{"formula": "Sn3Se3S(101) surface", "sg": "P21/m", "xc": "DFT-r2SCAN", "adsorption energy of whole CO2 in r2SCAN [eV]": -0.14}